Calculated properties

Eu2IrGa3 [P63/mmc] / r2SCAN / bulk modulus: 79 GPa
suredaite (PbSnS3) / r2SCAN+rVV10 / bulk modulus: 37 GPa
WRu2Pt [P4/mmm, No. 123] / SevenNet-0 (machine-learned potential) / bulk modulus: 326 GPa
NiAl2S4 [Imma, No. 74] / r2SCAN / bulk modulus: 92 GPa
RbYS4 [P4/nbm, No. 125] / r2SCAN / bulk modulus: 45 GPa
Ti2MoPt [Fm-3m, No. 225] / r2SCAN / bulk modulus: 208 GPa
Ga2Si2O7 [P21/c] / r2SCAN / bulk modulus: 130 GPa
LaSnGe [Cmcm, No. 63] / r2SCAN / bulk modulus: 57 GPa
Mn4Fe8NiPt [C2, No. 5] / MACE-MPA-0 (machine-learned potential) / bulk modulus: 118 GPa
Ba4Tc3O12 [R-3m, No. 166] / PBEsol / bulk modulus: 126 GPa
Sc5Cu4Zn [P4/mmm, No. 123] / r2SCAN / bulk modulus: 93 GPa
C8H32N4O16P4 [P-1, No. 2] / r2SCAN+rVV10 / bulk modulus: 18 GPa
MnRuGe [P-62m, No. 189] / r2SCAN / bulk modulus: 172 GPa
Li8Sm7Ge10 [Cmmm] / r2SCAN / bulk modulus: 66 GPa
Hg4RhNi [I4/mmm] / PBEsol / bulk modulus: 105 GPa
Ag5Al6 [Cm, No. 8] / r2SCAN / bulk modulus: 100 GPa
NdOs3IrSb12 [R-3, No. 148] / r2SCAN / bulk modulus: 112 GPa
ScNiB3 [Cmcm] / r2SCAN / bulk modulus: 215 GPa
Ni2ZnSn [Fm-3m, No. 225] / r2SCAN / bulk modulus: 156 GPa
CrSnSe3 [R-3, No. 148] / r2SCAN+rVV10 / bulk modulus: 39 GPa
Zn2Co3O8 [P6_3mc, No. 186] / r2SCAN+U / bulk modulus: 179 GPa
Sc3TiO6 [P-1, No. 2] / r2SCAN+U / bulk modulus: 185 GPa
ErAu2 [I4/mmm, No. 139] / r2SCAN / bulk modulus: 116 GPa
Mg2TiIr2 [I4/mmm, No. 139] / r2SCAN / bulk modulus: 113 GPa